Crystal  Symmetry  Functional  Result
orthorhombic B4N3P  Amm2, no. 38  PET-OMat-S (machine-learned potential)  cell volume 118.0 Å³; number of atoms in the cell 16
2D layered Cs3Sb2I9  -  PBE+D4  unit cell volume (Z = 1) 650.5 Å³; volume per atom 46.47 Å³
tetragonal LaIrAl3  I4mm, no. 107  MACE-MPA-0 (machine-learned potential)  unit cell volume 204.3 Å³; number of atoms in the cell 10
WCr3Al2C2  P3m1  DFT-PBEsol  cell volume 91.31 Å³; number of atoms in the cell 8; volume per atom 11.41 Å³
monoclinic Cr(SO4)Cl  C2/c, no. 15  r2SCAN+U  unit cell volume 380.5 Å³; number of formula units Z 4; volume per atom 13.59 Å³
CsCl-type TiRu  -  SevenNet-0 (machine-learned potential)  unit-cell volume 29.38 Å³; number of atoms in the cell 2
monoclinic GeSi2  C2/m, no. 12  DFT-PBE  unit cell volume 258.4 Å³; number of formula units Z 4
orthorhombic BaNp2S4  Cmcm, no. 63  r2SCAN+rVV10  volume of the conventional unit cell (Z = 4) 759.9 Å³
cubic Pd6InO8  Fm-3m, no. 225  DFT-r2SCAN  volume of the unit cell (60 atoms) 862.8 Å³
rhombohedral CsTaCl6  R-3, no. 148  DFT-PBE  unit cell volume (hexagonal axes, 24 atoms) 812.9 Å³; volume per atom 33.87 Å³
ReSSe  P-1  PBE+D3(BJ)  unit cell volume (12 atoms) 228.1 Å³
Sr2BaBN3  P4/mmm  DFT-r2SCAN  unit-cell volume 133.8 Å³; number of formula units Z 1; volume per atom 19.11 Å³
cubic ZnCdRh4O8  F-43m, no. 216  SevenNet-l3i5 (machine-learned potential)  volume of the conventional unit cell 683.1 Å³; number of atoms in the cell 56
Cs3RbBr2I2  R-3m  PET-MAD-S 1.6 (machine-learned potential)  unit-cell volume (hexagonal axes) 1233 Å³; number of formula units Z 3
monoclinic Zr3CN2  C2/m, no. 12  DFT-PBEsol  conventional cell volume 144.7 Å³; number of atoms in the cell 12
tetragonal BaCu2S4  P42/mnm, no. 136  DFT-r2SCAN  volume of the unit cell 307.9 Å³; number of atoms in the cell 14
monoclinic TlMn3O6  C2/m, no. 12  r2SCAN+rVV10  unit-cell volume 249.0 Å³; number of atoms in the cell 20
monoclinic HfZrTiS3Se3  Cm, no. 8  r2SCAN+D3(BJ)  cell volume (Z = 2) 409.4 Å³
cubic Cs2TlBiF6  Fm-3m, no. 225  SevenNet-l3i5 (machine-learned potential)  unit cell volume 987.4 Å³; number of atoms in the cell 40
YAgS2  P2/m  PET-OMat-S (machine-learned potential)  unit-cell volume 188.7 Å³; number of formula units Z 2; volume per atom 23.59 Å³
hexagonal Lu2MnO3(CN2)  P-6m2, no. 187  r2SCAN+rVV10  cell volume V 116.7 Å³; number of atoms in the cell 9
CoNb4S9  Cm  r2SCAN+rVV10  volume of the conventional unit cell (Z = 2) 627.8 Å³
orthorhombic Ni2CuAl3  Cmmm, no. 65  r2SCAN+rVV10  unit cell volume 144.0 Å³; number of atoms in the cell 12; volume per atom 12.00 Å³
rock-salt BaO  -  LC-ωPBE  cell volume 168.3 Å³; number of formula units Z 4